Calculated properties

Sn2GeSi (R3m, No. 160)
functional: DFT-HSE06
computed minimum vertical band gap: 0.549 eV

GeSiC2 (P-4m2, No. 115), uniaxially strained by +0.5% along [001]
functional: PET-MAD-S 1.6 (machine-learned potential)
volume per atom: 11.2 A^3/atom